DFT results

compound & case & theory & calculated bandgap energy [eV] \\
\hline
cubic ScF3 & on the r2SCAN structure & G0W0@r2SCAN & 11.70 \\